DFT results

compound	space group	theory	volume of the unit cell (Z = 8) [Å³]	volume per atom [Å³]
SiO2 (silicon(IV) oxide)	C222_1	LDA	354.1	14.75